DFT results

Formula; Symmetry; Case; Functional; Remark; Result
monoclinic strontium lanthanum oxide (Sr3La4O9); Cc; n-type carriers; r²SCAN + SOC; -; "thermoelectric power at 600 K and a carrier density of 1e+18 cm⁻³ -692 μV/K; thermoelectric power at 600 K and a carrier density of 1e+19 cm⁻³ -494 μV/K; thermoelectric power at 600 K and a carrier density of 1e+20 cm⁻³ -298 μV/K; thermoelectric power at 600 K and a carrier density of 1e+21 cm⁻³ -118 μV/K"
α-Bi2O5Se; Aem2; n-type carriers; HSE06 + SOC; -; "thermoelectric power at 600 K and a carrier density of 1e+18 cm⁻³ -636 μV/K; thermoelectric power at 600 K and a carrier density of 1e+19 cm⁻³ -438 μV/K; thermoelectric power at 600 K and a carrier density of 1e+20 cm⁻³ -244 μV/K; thermoelectric power at 600 K and a carrier density of 1e+21 cm⁻³ -71 μV/K"
Ca5SnS6; C2/m; electrons; HSE06 + SOC; -; "thermoelectric power at 600 K and a carrier density of 1e+18 cm⁻³ -593 μV/K; thermoelectric power at 600 K and a carrier density of 1e+19 cm⁻³ -395 μV/K; thermoelectric power at 600 K and a carrier density of 1e+20 cm⁻³ -205 μV/K; thermoelectric power at 600 K and a carrier density of 1e+21 cm⁻³ -57 μV/K"
orthorhombic NbAg3Se2S2; Cmm2; p-type transport; r²SCAN + SOC; -; "thermoelectric power at 600 K and a carrier density of 1e+18 cm⁻³ 667 μV/K; thermoelectric power at 600 K and a carrier density of 1e+19 cm⁻³ 470 μV/K; thermoelectric power at 600 K and a carrier density of 1e+20 cm⁻³ 281 μV/K; thermoelectric power at 600 K and a carrier density of 1e+21 cm⁻³ 117 μV/K"
SrSnP; P4/nmm; holes; r²SCAN + SOC; The undoped crystal's own electrons and holes change the coefficient by 10 μV/K or more up to 10²¹ per cm³ at 300 K, up to 10²¹ at 600 K and up to 10²¹ at 900 K, and the second set's often at heavier doping and lower temperature too. Those values, of which some even have their sign reversed, hang on the overlap, and on giving electrons and holes the same relaxation time. r2SCAN can close a real gap. HSE06 gives these bands no gap; "thermoelectric power at 600 K and a carrier density of 1e+18 cm⁻³ -6 μV/K; thermoelectric power at 600 K and a carrier density of 1e+19 cm⁻³ -6 μV/K; thermoelectric power at 600 K and a carrier density of 1e+21 cm⁻³ -9 μV/K"
tetragonal Ga2MgGeN4; I-42m; p-type transport; HSE06 + SOC; -; "thermoelectric power at 600 K and a carrier density of 1e+18 cm⁻³ 740 μV/K; thermoelectric power at 600 K and a carrier density of 1e+19 cm⁻³ 542 μV/K; thermoelectric power at 600 K and a carrier density of 1e+20 cm⁻³ 347 μV/K; thermoelectric power at 600 K and a carrier density of 1e+21 cm⁻³ 168 μV/K"
orthorhombic calcium lanthanum oxide (CaLa2O4); Pnma; p-type transport; r²SCAN + SOC; -; "thermoelectric power at 600 K and a carrier density of 1e+18 cm⁻³ 711 μV/K; thermoelectric power at 600 K and a carrier density of 1e+19 cm⁻³ 513 μV/K; thermoelectric power at 600 K and a carrier density of 1e+20 cm⁻³ 316 μV/K; thermoelectric power at 600 K and a carrier density of 1e+21 cm⁻³ 128 μV/K"
orthorhombic tantalum nickel phosphide (TaNiP2); Pnma; n-type carriers; r²SCAN + SOC; The undoped crystal's own electrons and holes change the coefficient by 10 μV/K or more up to 10²¹ per cm³ at 300 K, up to 10²¹ at 600 K and up to 10²¹ at 900 K, and the second set's often at heavier doping and lower temperature too. Those values, of which some even have their sign reversed, hang on the overlap, and on giving electrons and holes the same relaxation time. r2SCAN can close a real gap; thermoelectric power at 600 K and a carrier density of 1e+21 cm⁻³ 4 μV/K